Computed values

Within SG4, lanthanum rhodium aluminum silicide (LaRhAl₄Si₂) (space group P4/mmm, #123) is found to have a cell volume (Z = 1) of 142.4 Å³.
Within r2SCAN+rVV10, C₁₆H₃₉NaO₆Si₃ (space group R3, #146) is found to have a unit-cell volume (hexagonal axes, 195 atoms) of 1687 Å³.
Within DFT (r2SCAN), intermetallic Ta₂IrCo₂ (space group P4/mbm, #127) is found to have a volume of the conventional unit cell of 138.4 Å³ and a number of atoms in the cell of 10.
Within SevenNet-0 (machine-learned potential), vanadium nickel silicide (VNiSi) (space group F4̄3m, #216) is found to have a volume of the unit cell (12 atoms) of 163.0 Å³ and a volume per atom of 13.59 Å³.
As₅SbSe₄Te₅ (space group Cm, #8) was studied in MACE-MPA-0 (machine-learned potential), where its unit-cell volume equals 885.9 Å³ and its number of atoms in the cell equals 30.
Within MACE-MPA-0 (machine-learned potential), intermetallic PtCu (space group R3̄m, #166) is found to have a unit-cell volume (hexagonal axes, Z = 6) of 169.5 Å³ and a volume per atom of 14.12 Å³.
ordered ZrSi₀.₇₅Ge₀.₂₅ (space group P2/m, #10) was studied in PET-MAD-S 1.6 (machine-learned potential), where its unit cell volume equals 150.3 Å³ and its number of atoms in the cell equals 8.
Within DFT (PBEsol), LaNbS4 (space group C2/c) is found to have a unit-cell volume of 542.3 Å³, a number of atoms in the cell of 24 and a volume per atom of 22.59 Å³.
Within r2SCAN+rVV10, B₃SbSe₆ (space group P1̄, #2) is found to have a unit cell volume of 541.4 Å³ and a number of formula units Z of 2.
Within MACE-MPA-0 (machine-learned potential), rutile NbO2 (space group P42/mnm) is found to have a volume of the unit cell (Z = 2) of 73.36 Å³ and a volume per atom of 12.23 Å³.
PtAl6 (space group C2/m) was studied in DFT (LDA), where its unit cell volume (Z = 2) equals 213.4 Å³.
Within DFT (r2SCAN), Ca3Pd15Bi2 (space group P4/mmm) is found to have a conventional cell volume (Z = 1) of 342.6 Å³.
iridium palladium nickel germanide (IrPd₂NiGe₂) (space group P4̄m2, #115) was studied in DFT (PBEsol), where its volume of the conventional unit cell (Z = 1) equals 85.73 Å³.
intermetallic Pd₂Ni₂Zn₃ (space group R3̄m, #166) was studied in DFT (PBEsol), where its conventional cell volume (hexagonal axes) equals 265.7 Å³, its number of atoms in the cell equals 21 and its volume per atom equals 12.65 Å³.
GeSiSn₂ (space group P2₁/m, #11) was studied in DFT (PBEsol), where its unit cell volume equals 220.9 Å³ and its number of formula units Z equals 2.
intermetallic FeAl₅ (space group I4/mcm, #140) was studied in DFT (r2SCAN), where its volume of the conventional unit cell equals 376.1 Å³, its number of formula units Z equals 4 and its volume per atom equals 15.67 Å³.
NaBa2C6S2 (space group P-3m1) was studied in DFT (PBEsol), where its conventional cell volume (11 atoms) equals 194.5 Å³.
Ba2SrCu6Ga3 (space group C2/m) was studied in MACE-MPA-0 (machine-learned potential), where its volume of the conventional unit cell (Z = 2) equals 545.2 Å³ and its volume per atom equals 22.72 Å³.
AsAuLi₂Te₄ (space group P4̄2m, #111) was studied in SevenNet-0 (machine-learned potential), where its unit cell volume (8 atoms) equals 247.4 Å³ and its volume per atom equals 30.92 Å³.
ThTe (thorium monotelluride) (space group P6̄m2, #187) was studied in r2SCAN+rVV10, where its volume of the conventional unit cell equals 63.04 Å³ and its number of atoms in the cell equals 2.
Within HSEsol, CsIO₃ (caesium iodate) (space group R3m, #160) is found to have a conventional cell volume (hexagonal axes, 15 atoms) of 294.1 Å³.
Within DFT (r2SCAN), LaRhGe2 (space group Cmcm) is found to have a volume of the conventional unit cell (16 atoms) of 330.9 Å³.
Within DFT (PBEsol), intermetallic Cr₁₂Pd₃Rh (space group Fm3̄, #202) is found to have a unit cell volume (Z = 4) of 773.6 Å³.
intermetallic FePd₂Au (space group R3̄m, #166) was studied in DFT (r2SCAN), where its conventional cell volume (hexagonal axes) equals 181.3 Å³, its number of atoms in the cell equals 12 and its volume per atom equals 15.11 Å³.